Simulation summary

r²SCAN+rVV10 predicts that BaPdTe [P63/mmc] has an in-plane (ab) hole effective mass of 0.14 mₑ and a mh* (∥ c) of 1.0 mₑ.
PBE0 gives cubic perovskite TlMnCl3 [Pm-3m] an E_form of -1.4 eV per atom.
r²SCAN gives BaTiO3 [C222_1] a main Raman peak position of 192 1/cm, an area percentage of the strongest Raman peak of 18, a Raman efficiency of the strongest peak of 990 ×10⁻⁹ per cm per sr, a spectrally integrated Raman efficiency (all bands) of 5400 ×10⁻⁹ per cm per sr and a mean ε∞ of 5.17. In the lab, BaTiO3 (P4mm) shows an electronic permittivity of 5.4.
r²SCAN predicts that Sr2RhPt3Sb4 [P-4m2] has a principal EFG component Vzz at the Sr site of 0.73 ×10²¹ V/m², a (Vxx − Vyy)/Vzz at the Sr site of 0.03, an abs(CQ) for Sr of 5.40 MHz, a position of the highest-frequency peak in the strontium NQR spectrum of 0.900 MHz and a (Vxx − Vyy)/Vzz at the Rh site of 0.00.
r²SCAN gives Y2Cr2O7 [C2/m] an avg. spin mag. moment per Cr (own + induced) of 1.89 Bohr magnetons.
r²SCAN+rVV10 with HSE06 band edges gives cubic MnS(100) on a cubic LaN(100) substrate a VBO (MnS − LaN) of 0.45 eV and a CBO (MnS − LaN) of 2.63 eV.
r²SCAN gives Ca3RhCu [P2_1/m] an electronic DOS in a window of about ±0.2 eV centered on the Fermi energy of 0.370 states/eV per atom.
r²SCAN with HSE06 band edges predicts that Er on Mg's site in Rb4Mg3H10 [Cmce] (site 8f at 0 0.12 0.84, in equilibrium with the phases into which the crystal would decompose) has a defect formation energy at mid-gap of 0.99 eV.
r²SCAN predicts that Ti5VMn4 [P4/mmm] has a bare conduction-electron plasma energy Ep of 4.02 eV, a minimum unscreened ħω_p over polarizations of 2.50 eV, a lowest volume plasmon energy Ep of 17.31 eV, an absorptance averaged over the solar spectrum in the opaque limit of 44 %, a visible light transmission (VLT) through a 10 nm film of 29 % and a width of the photon-energy range with hyperbolic dispersion of 0.00 eV.
r²SCAN gives TiPd3In [C2/m] a plasma frequency of 3.04 eV, a Fermi velocity vF (rms) of 3.93 ×10⁵ m/s, a λ × ρ0 of 22.3 ×10⁻¹⁶ Ω m², a lowest plasma frequency ωp of 2.46 eV, a largest intraband plasma frequency of 3.36 eV and a figure of merit ρλ along the optimal transport axis of 17.3 ×10⁻¹⁶ Ω m².
r²SCAN gives Ag2W2O7 [P-1] a single-axis rms displacement u_rms (Ag, 298 K) of 0.131 Å, a single-axis rms displacement u_rms (W, 298 K) of 0.085 Å and a single-axis rms displacement u_rms (O, 298 K) of 0.113 Å.
r²SCAN predicts that Y3IrGa3Ge2 [P-62m] has an ε″ (interband, 0.5 eV) of 18, an ε″ (interband, 0.75 eV) of 7.5, an ε″ (interband, 1 eV) of 5.4, an ε″ (interband, 1.25 eV) of 11, an ε″ (interband, 1.5 eV) of 19 and an ε″ (interband, 2 eV) of 26.
r²SCAN shifted to the HSE06 gap predicts that Zn3InGaO6 [Cm] has a computed E_onset − Eg of 0.15 eV, an energy at which direct absorption first reaches 10 per micrometre of 4.25 eV, a 589 nm absorption coefficient due to k-conserving transitions of 0.00 per μm and an ideal solar cell efficiency for a 0.5 μm thick absorber with direct absorption only of 6.1 %.
r²SCAN gives tetragonal YNbO4 ([001] axis strained by +1.5%, remaining dimensions unchanged) a low-frequency dielectric constant of 18.
GGA-PBEsol predicts that NaBaVF6 [P312] has a K0 of 51 GPa.
r²SCAN gives La6InGe2 [Immm] a net spin moment of 0.1 μ_B/atom.
r²SCAN + SOC gives NASICON-type AgHf2(PO4)3 an energy separation of the spin-split valence bands of 0.00 meV, a spin-splitting coefficient αVB of 0.00 eV Å, a spin splitting ΔCB of 0.00 meV and a spin-splitting coefficient α for conduction electrons of 0.00 eV Å.
r²SCAN gives BaMg9Rh2 [I4_1/amd] a minimum magnesium–rhodium bond distance d_min of 2.78 Å, a closest Mg–Mg contact distance of 2.90 Å and a minimum barium–magnesium bond distance d_min of 3.74 Å.
r²SCAN with HSE06 band edges gives the H_i defect in dolomite-type BaTi(BO3)2 [R-3] (defect formation energy minimized over growth conditions) (remark: The perfect crystal gains by a distortion that a defect or a carrier set off in another calculation, so it is probably unstable at 0 K, and these numbers are for the undistorted form) a defect formation energy at mid-gap of 0.34 eV.
r²SCAN+rVV10 predicts that C16H15NO3 [P-1] has an E_form of -0.1 eV per atom.
Boltzmann equation in r²SCAN+rVV10, with Hg's mass set to 24.3 gives Mg3HgTe4 [I-42m] (temperature: 300, mass of: Hg, mass: 24.3) an orientation-averaged phonon thermal conductivity at room temperature from the Boltzmann transport equation using r²SCAN and a modified mass for one element of 5.35 W/(m K), a largest principal value of the r2SCAN BTE lattice thermal conductivity tensor at room temperature with the mass of one element artificially altered of 5.41 W/(m K), a lowest directional κL at room temperature (r2SCAN, phonon BTE, mass of one element altered) of 5.32 W/(m K), a κL,max/κL,min at room temperature (r²SCAN, BTE, mass of one element modified) of 1.02, a mean phonon thermal conductivity of the isotopically pure crystal at room temperature from the Boltzmann transport equation in r2SCAN, with the mass of one element altered of 5.44 W/(m K) and a mean relative phonon linewidth at room temperature (BTE, r2SCAN, one element's mass changed) of 2.37 %.
r²SCAN+rVV10 shifted to the HSE06 gap gives C7H14O6 [C2] a long-wavelength index of refraction of 1.57, an optical dielectric constant of 2.47, a n(589 nm) of 1.58, a Δn (long-wavelength limit) of 0.030, a birefringence (λ = 589 nm) of 0.031 and a constringence of 79.
r²SCAN+rVV10 gives Zn(O2)F2 [P2/c] an atomic volume of 13 Å³/atom.
r²SCAN predicts that the LiTbSe2 (0001) surface [R-3m] (terminated by half a plane of Li, with Se beneath) has an outward relaxation of surface Li atoms relative to the slab center of -0.69 Å.
r²SCAN+rVV10 gives BaAg2SnTeS3 [P1] an energy above hull (E_hull) of 56 meV/atom, a cohesive energy of 3.80 eV per atom, a density of 5.39 g/cm3 and a SOC-corrected formation energy of -0.828 eV per atom.
r²SCAN predicts that CuAl5Se8 [F-43m] (absolute temperature 300 K) has an upper cut-off frequency enclosing 50% of the integrated spectral thermal conductivity κ(ω) for 100 nm grains of 59 1/cm and an upper cut-off frequency enclosing 90% of the integrated spectral thermal conductivity κ(ω) for 100 nm grains of 151 1/cm.
r²SCAN predicts that Hf2TiNi2Pd2As4 [Pm] has an E_form of -0.8 eV per atom.
r²SCAN gives the Hf2ZnC (10-10) surface [P6_3/mmc] a WF of 3.5 eV.
r²SCAN gives RbGeSbO5 [Pna2_1] an energy above hull (E_hull) of 0.0 meV/atom, a cohesive energy of 4.51 eV per atom, a density of 4.89 g/cm3 and a SOC-corrected formation energy of -1.829 eV per atom.
r²SCAN predicts that Y2MgCo9 [R3m] has an Y 4d orbital occupancy per atom of 2.5, an Y 4d-band center vs. EF (occupied states) of -2.70 eV, a Co 3d orbital occupancy per atom of 7.8 and a Co 3d-band center vs. EF (occupied states) of -2.70 eV.
r²SCAN predicts that Li3TcH6 [Pnnm] has an ε″ (interband, 3 eV) of 4.5 and an ε″ (interband, 5 eV) of 3.5.
r²SCAN+U predicts that Rb3Np2O5F2 [Cmmm] has a minimum neptunium–oxygen bond distance d_min of 2.10 Å, a minimum neptunium–fluorine bond distance d_min of 2.35 Å, a minimum rubidium–fluorine bond distance d_min of 2.79 Å and a minimum rubidium–oxygen bond distance d_min of 3.03 Å.